Computed values

RbTl2Al3F12 (space group R-3m) | DFT (r2SCAN) | V_zz at the Al nucleus: -2.66 ×10²¹ V/m² | η of the EFG at Al: 0.16 | size of the Al NMR quadrupolar coupling C_Q: 9.41 MHz | maximum aluminum nuclear quadrupole resonance (NQR) frequency: 2.81 MHz
Ag₂HgSnS₄ (space group Ama2, No. 40) | TASK | electron effective mass m*: 0.13 m_0